monoclinic Cl2MnO6Rb2V2 (Cm) was studied in r²SCAN+U, where its cell volume V equals 494.0 Å³ and its number of formula units Z equals 2.
Within r2SCAN meta-GGA, ZnNbVO6 (Cm) is found to have a volume of the unit cell (Z = 2) of 209.2 Å³.
Within SevenNet-0 (machine-learned potential), hexagonal GeTi (P6_3/mmc) is found to have a volume of the unit cell of 71.03 Å³, a number of formula units Z of 2 and a volume per atom of 17.76 Å³.
Within HSE06+D3, trigonal S4Te2Zr3 (P3m1) is found to have a unit-cell volume (9 atoms) of 211.4 Å³.
cubic IrNbPb (F-43m) was studied in HSE06 hybrid DFT, where its cell volume equals 245.0 Å³ and its number of formula units Z equals 4.
Within r2SCAN meta-GGA, LaAgSSe (R-3m) is found to have a unit cell volume (hexagonal axes, Z = 6) of 614.9 Å³.
Within DFT (PBEsol), tetragonal O6PbSr2Zr (P4/mmm) is found to have a cell volume V of 145.2 Å³ and a number of formula units Z of 1.
Within HSE06 hybrid DFT, CsAgHfF6 (P312) is found to have a unit cell volume of 204.7 Å³, a number of atoms in the cell of 9 and a volume per atom of 22.74 Å³.
Within TM, tetragonal Mg3MnN2O (P4/mmm) is found to have a cell volume of 75.33 Å³ and a number of atoms in the cell of 7.
tetragonal Co3In16La4 (P4/mmm) was studied in r2SCAN meta-GGA, where its unit cell volume (Z = 1) equals 549.2 Å³.
tetragonal Al2GaIn2Sb5 (I-4m2) was studied in DFT (PBEsol), where its cell volume V equals 624.4 Å³ and its number of atoms in the cell equals 20.
Within r2SCAN meta-GGA, LiYbO2 (I41/amd) is found to have a cell volume V of 191.5 Å³ and a number of atoms in the cell of 16.
tetragonal Bi2CaGa (P4/nmm) was studied in r²SCAN+rVV10, where its unit cell volume equals 222.2 Å³ and its number of atoms in the cell equals 8.
Within DFT (PBEsol), orthorhombic CuHfLiNbSn4 (Pmm2) is found to have a cell volume V of 151.7 Å³ and a number of atoms in the cell of 8.
Within r2SCAN meta-GGA, hexagonal CuScSn (P6_3mc) is found to have a volume of the conventional unit cell (6 atoms) of 114.5 Å³.
monoclinic AgPt2S4 (P2/m) was studied in DFT (PBEsol), where its conventional cell volume equals 265.1 Å³ and its number of atoms in the cell equals 14.
Within DFT (PBEsol), tetragonal BaLa2Zn3 (P4/mmm) is found to have a volume of the conventional unit cell (Z = 1) of 162.3 Å³ and a volume per atom of 27.05 Å³.
Within BLYP+D3(BJ)+SOC, cubic CdH6IrLi (F-43m) is found to have a conventional cell volume (Z = 4) of 300.8 Å³ and a volume per atom of 8.355 Å³.
Within DFT (PBE), AuCu3-type YIn3 (Pm-3m) is found to have a volume of the conventional unit cell of 100.7 Å³ and a number of formula units Z of 1.
Within r2SCAN meta-GGA, orthorhombic Ag3Ti2 (Cmcm) is found to have a conventional cell volume (20 atoms) of 340.3 Å³ and a volume per atom of 17.02 Å³.
Within MACE-MPA-0 (machine-learned potential), orthorhombic CdO4SnZn (Pmc2_1) is found to have a cell volume of 175.5 Å³ and a number of formula units Z of 2.
Within DFT (PBE), orthorhombic CaO9Sr2Ti3 (Cmmm) is found to have a unit cell volume of 362.1 Å³ and a number of formula units Z of 2.
orthorhombic Al2GeO5 (Cmcm) was studied in r2SCAN meta-GGA, where its unit cell volume (32 atoms) equals 315.4 Å³ and its volume per atom equals 9.857 Å³.
Within r²SCAN+rVV10, tetragonal Br2ClCsCu (I4/mmm) is found to have a unit cell volume (Z = 4) of 565.4 Å³.
orthorhombic BaSi (barium monosilicide) (Cmcm) was studied in r2SCAN meta-GGA, where its cell volume (8 atoms) equals 253.0 Å³.
tetragonal CGe2Pb2Sn (I-4m2) was studied in PET-OMat-S (machine-learned potential), where its unit cell volume equals 328.2 Å³ and its number of atoms in the cell equals 12.
Within DFT (PBEsol), orthorhombic CoMnSi (Pnma) (remark: doubtful) is found to have a conventional cell volume (Z = 4) of 138.8 Å³.
Within PET-OMat-S (machine-learned potential), rhombohedral AlGaN2 (R-3m) is found to have a conventional cell volume (hexagonal axes, 12 atoms) of 108.9 Å³.
Within r2SCAN meta-GGA, orthorhombic B6Ir8Y3 (Fmmm) is found to have a unit cell volume (Z = 4) of 922.1 Å³.
Within r2SCAN meta-GGA, rhombohedral Pb2SeTe (R-3m) is found to have a unit cell volume (hexagonal axes) of 384.8 Å³ and a number of formula units Z of 3.
Within HSE06 hybrid DFT, IrSbTe (Pca21) is found to have a volume of the conventional unit cell (Z = 4) of 262.6 Å³ and a volume per atom of 21.88 Å³.
tetragonal Cu2IrMn (I4/mmm) was studied in SevenNet-0 (machine-learned potential), where its conventional cell volume (8 atoms) equals 104.9 Å³.